1. Lu2Al in Pnma: r²SCAN+rVV10 volume 23.8 Å³ per atom
2. InNbF6 in R-3: r²SCAN density 4.13 g/cm³, energy above competing phases -51 meV/atom, cohesive energy 4.79 eV/atom
3. RbSiBO4 in P6_3: GGA-PBE volume 12.7 Å³ per atom
4. HfZrTiN3 in I4mm: GGA-PBEsol density of states within about 0.2 eV of the Fermi level 0.342 states/eV per atom, shear modulus (Hill average) 167.6 GPa, Young's modulus (Hill average) 417.5 GPa, elastic constant C11 504.0 GPa, elastic constant C12 222.4 GPa, elastic constant C13 114.7 GPa
5. Li2CeI6 in P-31m: r²SCAN+rVV10 formation energy -1.33 eV per atom
6. Rb2Si3Cl14 in P-42m: r²SCAN+rVV10 density 1.89 g/cm³, energy above competing phases 66 meV/atom, cohesive energy 3.42 eV/atom
7. NaP in P212121: r²SCAN+rVV10 density 2.14 g/cm³, energy above competing phases 6 meV/atom, cohesive energy 2.84 eV/atom
8. orthorhombic NaClO4: HSE06 calculated band gap 7.99 eV
9. ZrReP in Pnma: r²SCAN density 10.87 g/cm³, cohesive energy 6.44 eV/atom, states at Fermi level 0.43 per eV per atom
10. 6H-BaFeO2F: a test of r²SCAN+rVV10's magnetic order (no splitting calculated) mean altermagnetic splitting in HSE06 0.000 eV
11. NaZnP in P2_13: HSEsol calculated band gap 1.94 eV
12. Bi4Ti2SnO12 in R3: G₀W₀@r²SCAN (with r²SCAN's spin-orbit coupling added) calculated least direct gap by G0W0 with spin-orbit coupling 4.23 eV, calculated excess of the least direct gap over the band gap by G0W0 with spin-orbit coupling 0.10 eV